Calculated properties

Cs2NaUCl6 (space group Fm-3m) was studied in r2SCAN+U shifted to the HSE06 gap, where its photon energy at which the direct absorption coefficient reaches 10 μm⁻¹ equals 3.22 eV, its direct absorption coefficient at 589 nm equals 0.00 per μm and its ideal solar cell efficiency η (thickness L = 0.5 μm, direct absorption) equals 3.2 %.

Within r2SCAN shifted to the HSE06 gap, Rb₄BiPa₃O₁₂ (space group Im3̄m) is found to have a photon energy at which the direct absorption coefficient reaches 10 μm⁻¹ of 3.51 eV, a direct absorption coefficient at 589 nm of 0.00 per μm and an ideal solar cell efficiency η (thickness L = 0.5 μm, direct absorption) of 3.5 %.

Within r2SCAN+U shifted to the HSE06 gap, elpasolite Rb₂KFeF₆ is found to have a photon energy at which the direct absorption coefficient reaches 10 μm⁻¹ of 6.80 eV, a direct absorption coefficient at 589 nm of 0.00 per μm and an ideal solar cell efficiency η (thickness L = 0.5 μm, direct absorption) of 0.0 %.

MgFe2O4 (space group Fd-3m) was studied in r2SCAN+U shifted to the HSE06 gap, where its photon energy at which the direct absorption coefficient reaches 10 μm⁻¹ equals 3.90 eV, its direct absorption coefficient at 589 nm equals 0.00 per μm and its ideal solar cell efficiency η (thickness L = 0.5 μm, direct absorption) equals 2.9 %.

Sr₂PtHfO₆ (space group Fm3̄m) was studied in r2SCAN shifted to the HSE06 gap, where its photon energy at which the direct absorption coefficient reaches 10 μm⁻¹ equals 5.06 eV, its direct absorption coefficient at 589 nm equals 0.00 per μm and its ideal solar cell efficiency η (thickness L = 0.5 μm, direct absorption) equals 0.1 %.

Within r2SCAN+rVV10 shifted to the HSE06 gap, Rb2LiCmBr6 (space group Fm-3m) is found to have a photon energy at which the direct absorption coefficient reaches 10 μm⁻¹ of 6.26 eV, a direct absorption coefficient at 589 nm of 0.00 per μm and an ideal solar cell efficiency η (thickness L = 0.5 μm, direct absorption) of 0.0 %.

Within r2SCAN+U shifted to the HSE06 gap, ZnNiAl₄O₈ (space group R3m) is found to have a photon energy at which the direct absorption coefficient reaches 10 μm⁻¹ of 6.23 eV, a direct absorption coefficient at 589 nm of 0.00 per μm and an ideal solar cell efficiency η (thickness L = 0.5 μm, direct absorption) of 0.0 %.

Within r2SCAN shifted to the HSE06 gap, PdHfF₆ (space group Fm3̄m) is found to have a photon energy at which the direct absorption coefficient reaches 10 μm⁻¹ of 4.64 eV, a direct absorption coefficient at 589 nm of 0.00 per μm and an ideal solar cell efficiency η (thickness L = 0.5 μm, direct absorption) of 0.0 %.

Within r2SCAN shifted to the HSE06 gap, AuAsF6 (space group F-43m) is found to have a photon energy at which the direct absorption coefficient reaches 10 μm⁻¹ of 4.99 eV, a direct absorption coefficient at 589 nm of 0.00 per μm and an ideal solar cell efficiency η (thickness L = 0.5 μm, direct absorption) of 0.3 %.

Within r2SCAN+rVV10 shifted to the HSE06 gap, KNaPt(CN)₄·3H₂O (space group Cc) is found to have a photon energy at which the direct absorption coefficient reaches 10 μm⁻¹ of 1.88 eV and an ideal solar cell efficiency η (thickness L = 0.5 μm, direct absorption) of 23.8 %.

Within r2SCAN+U+rVV10 shifted to the HSE06 gap, CsCuFe2Cl8 (space group C2/m) is found to have a photon energy at which the direct absorption coefficient reaches 10 μm⁻¹ of 1.77 eV and an ideal solar cell efficiency η (thickness L = 0.5 μm, direct absorption) of 26.8 %.

Rb2LiCmCl6 (space group Fm-3m) was studied in r2SCAN+rVV10 shifted to the HSE06 gap, where its photon energy at which the direct absorption coefficient reaches 10 μm⁻¹ equals 6.55 eV, its direct absorption coefficient at 589 nm equals 0.00 per μm and its ideal solar cell efficiency η (thickness L = 0.5 μm, direct absorption) equals 0.0 %.